Compound & Symmetry & Functional & Result \\
\hline
K$_2$Pu$_2$Cl$_7$ & Cmmm, orthorhombic & r²SCAN+rVV10 & distance to the convex hull 34 meV per atom; E$_{coh}$ per atom 4.07 eV atom⁻¹; D(E$_F$) 0.72 per eV per atom; γ$_{band}$ 18.6 mJ/(mol K²); D$_{calc}$ 4.08 g cm⁻³; E$_{form}$ (SOC) -2.351 eV atom⁻¹ \\
Sc$_2$ZrSn & P4/mmm, tetragonal & DFT (r2SCAN) & distance to the convex hull 86 meV per atom; E$_{coh}$ per atom 4.67 eV atom⁻¹; D(E$_F$) 0.85 per eV per atom; γ$_{band}$ 8.00 mJ/(mol K²); D$_{calc}$ 5.47 g cm⁻³; E$_{form}$ (SOC) -0.423 eV atom⁻¹ \\
U$_6$ON$_5$ & C2/m, monoclinic & DFT (r2SCAN) & distance to the convex hull 15 meV per atom; E$_{coh}$ per atom 6.67 eV atom⁻¹; D(E$_F$) 0.62 per eV per atom; γ$_{band}$ 17.6 mJ/(mol K²); D$_{calc}$ 14.24 g cm⁻³; E$_{form}$ (SOC) -1.742 eV atom⁻¹ \\
NaEuTl2 & Fm-3m & DFT (r2SCAN) & distance to the convex hull 0.0 meV per atom; E$_{coh}$ per atom 2.22 eV atom⁻¹; D(E$_F$) 0.56 per eV per atom; γ$_{band}$ 5.24 mJ/(mol K²); D$_{calc}$ 8.54 g cm⁻³; E$_{form}$ (SOC) -0.411 eV atom⁻¹ \\
Ca$_8$Y & I4/mmm, tetragonal & DFT (r2SCAN) & distance to the convex hull 52 meV per atom; E$_{coh}$ per atom 2.26 eV atom⁻¹; D(E$_F$) 1.16 per eV per atom; γ$_{band}$ 24.66 mJ/(mol K²); D$_{calc}$ 1.81 g cm⁻³ \\
Sc$_2$Sn$_3$ & Fdd2, orthorhombic & DFT (r2SCAN) & distance to the convex hull 84 meV per atom; E$_{coh}$ per atom 4.05 eV atom⁻¹; D(E$_F$) 0.51 per eV per atom; γ$_{band}$ 6.00 mJ/(mol K²); D$_{calc}$ 6.37 g cm⁻³; E$_{form}$ (SOC) -0.477 eV atom⁻¹ \\
Zr$_4$Rh$_3$Cu & Pmmm, orthorhombic & DFT (r2SCAN) & distance to the convex hull 60 meV per atom; E$_{coh}$ per atom 6.01 eV atom⁻¹; D(E$_F$) 0.74 per eV per atom; γ$_{band}$ 14.00 mJ/(mol K²); D$_{calc}$ 8.71 g cm⁻³ \\
MgGa$_{12}$Al$_6$ & R$\bar{3}$, rhombohedral & DFT (r2SCAN) & distance to the convex hull 106 meV per atom; E$_{coh}$ per atom 2.94 eV atom⁻¹; D(E$_F$) 0.37 per eV per atom; γ$_{band}$ 16.5 mJ/(mol K²); D$_{calc}$ 5.24 g cm⁻³ \\
Mg$_4$Ni & Ibam, orthorhombic & DFT (r2SCAN) & distance to the convex hull 21 meV per atom; E$_{coh}$ per atom 2.35 eV atom⁻¹; D(E$_F$) 0.35 per eV per atom; γ$_{band}$ 4.15 mJ/(mol K²); D$_{calc}$ 2.65 g cm⁻³ \\
MoRhPt$_3$ & Cm, monoclinic & DFT (r2SCAN) & distance to the convex hull 38 meV per atom; E$_{coh}$ per atom 5.87 eV atom⁻¹; D(E$_F$) 0.74 per eV per atom; γ$_{band}$ 8.75 mJ/(mol K²); D$_{calc}$ 17.4 g cm⁻³; E$_{form}$ (SOC) -0.237 eV atom⁻¹ \\
Nb$_6$FeRu & I4/mmm, tetragonal & DFT (r2SCAN) & distance to the convex hull 56 meV per atom; E$_{coh}$ per atom 6.28 eV atom⁻¹; D(E$_F$) 0.64 per eV per atom; γ$_{band}$ 12.00 mJ/(mol K²); D$_{calc}$ 8.89 g cm⁻³ \\
Y$_3$Pd$_3$Cu$_2$ & Cmcm, orthorhombic & DFT (r2SCAN) & distance to the convex hull 50 meV per atom; E$_{coh}$ per atom 4.71 eV atom⁻¹; D(E$_F$) 0.52 per eV per atom; γ$_{band}$ 9.92 mJ/(mol K²); D$_{calc}$ 7.55 g cm⁻³ \\